DFT results

## intermetallic Ni4RhGa (space group P-1)
r2SCAN meta-GGA results
E_above_hull: 95 meV/atom
cohesive energy: 4.63 eV atom⁻¹
density of states at the Fermi level: 0.97 per eV per atom
γ_band: 13.80 mJ/(mol K²)
crystal density: 9.74 g cm⁻³

## intermetallic HfAu4Ga (space group Cmmm)
r2SCAN meta-GGA results
E_above_hull: 40 meV/atom
cohesive energy: 4.19 eV atom⁻¹
density of states at the Fermi level: 0.22 per eV per atom
γ_band: 3.12 mJ/(mol K²)
crystal density: 16.25 g cm⁻³
formation energy per atom including spin-orbit coupling: -0.392 eV atom⁻¹

## Hg2Tl6Te3 (mercury thallium telluride) (space group P-1)
r2SCAN+rVV10 results
E_above_hull: 64 meV/atom
cohesive energy: 2.32 eV atom⁻¹
density of states at the Fermi level: 0.09 per eV per atom
γ_band: 2.3 mJ/(mol K²)
crystal density: 9.31 g cm⁻³
formation energy per atom including spin-orbit coupling: -0.174 eV atom⁻¹

## AgAu2InTe4 (silver gold indium telluride) (space group I-42m)
r2SCAN+rVV10 results
E_above_hull: 110 meV/atom
cohesive energy: 3.03 eV atom⁻¹
density of states at the Fermi level: 0.61 per eV per atom
γ_band: 11.52 mJ/(mol K²)
crystal density: 7.49 g cm⁻³
formation energy per atom including spin-orbit coupling: -0.090 eV atom⁻¹

## Cr3Al9Si (space group P63/mmc)
r2SCAN meta-GGA results
E_above_hull: 45 meV/atom
cohesive energy: 3.79 eV atom⁻¹
density of states at the Fermi level: 0.34 per eV per atom
γ_band: 10.4 mJ/(mol K²)
crystal density: 3.72 g cm⁻³

## intermetallic TiAgZn2 (space group P4/mmm)
r2SCAN meta-GGA results
E_above_hull: 63 meV/atom
cohesive energy: 2.78 eV atom⁻¹
density of states at the Fermi level: 0.37 per eV per atom
γ_band: 3.48 mJ/(mol K²)
crystal density: 7.68 g cm⁻³

## BaRuN3 (barium ruthenium nitride) (space group Cmcm)
r2SCAN meta-GGA results
E_above_hull: 61 meV/atom
cohesive energy: 4.89 eV atom⁻¹
density of states at the Fermi level: 0.30 per eV per atom
γ_band: 3.60 mJ/(mol K²)
crystal density: 5.82 g cm⁻³

## BaPd8As4 (barium palladium arsenide) (space group I4/m)
r2SCAN meta-GGA results
E_above_hull: 14 meV/atom
cohesive energy: 4.13 eV atom⁻¹
density of states at the Fermi level: 0.41 per eV per atom
γ_band: 12.6 mJ/(mol K²)
crystal density: 8.80 g cm⁻³

## intermetallic VFeIrGa (space group F-43m)
r2SCAN meta-GGA results
E_above_hull: 14 meV/atom
cohesive energy: 5.22 eV atom⁻¹
density of states at the Fermi level: 0.37 per eV per atom
γ_band: 3.52 mJ/(mol K²)
crystal density: 11.63 g cm⁻³
formation energy per atom including spin-orbit coupling: -0.395 eV atom⁻¹

## Y11Si10 (yttrium silicide) (space group I4/mmm)
r2SCAN meta-GGA results
E_above_hull: 43 meV/atom
cohesive energy: 5.22 eV atom⁻¹
density of states at the Fermi level: 0.52 per eV per atom
γ_band: 25.8 mJ/(mol K²)
crystal density: 4.39 g cm⁻³

## La2YPdPt2Sn3 (space group Amm2)
r2SCAN meta-GGA results
E_above_hull: 12 meV/atom
cohesive energy: 5.24 eV atom⁻¹
density of states at the Fermi level: 0.33 per eV per atom
γ_band: 7.02 mJ/(mol K²)
crystal density: 9.68 g cm⁻³
formation energy per atom including spin-orbit coupling: -1.088 eV atom⁻¹

## Ba2SnGe2 (space group Cmmm)
r2SCAN meta-GGA results
E_above_hull: 69 meV/atom
cohesive energy: 3.67 eV atom⁻¹
density of states at the Fermi level: 0.35 per eV per atom
γ_band: 4.10 mJ/(mol K²)
crystal density: 5.66 g cm⁻³
formation energy per atom including spin-orbit coupling: -0.650 eV atom⁻¹